DFT results

KOsONCl5 [P21/m], 189Os Mössbauer spectrum; r2SCAN+rVV10; Os Mössbauer isomer shift with respect to the ¹⁸⁹Ir source: 0.14 mm/s
Li1 N4 Os1 Sr2 [P21/m], 189Os Mössbauer spectroscopy; r2SCAN; Os Mössbauer isomer shift with respect to the ¹⁸⁹Ir source: -2.73 mm/s
K2SrOsO6 [I4/m], 189Os Mössbauer spectrum; r2SCAN; Os Mössbauer isomer shift with respect to the ¹⁸⁹Ir source: -2.87 mm/s
Ba2 O6 Os1 Rb1 [P21/c], 189Os Mössbauer spectroscopy; r2SCAN; Os Mössbauer isomer shift with respect to the ¹⁸⁹Ir source: -1.89 mm/s
Os1 Sc1 Tc1 W1 [F-43m], 189Os Mössbauer spectroscopy; r2SCAN; Os Mössbauer isomer shift with respect to the ¹⁸⁹Ir source: -1.04 mm/s; e²qQ for Os: 0.00 mm/s
Br6 F2 Os1 [P21/c], 189Os Mössbauer spectroscopy; r2SCAN+rVV10; Os Mössbauer isomer shift with respect to the ¹⁸⁹Ir source: 0.76 mm/s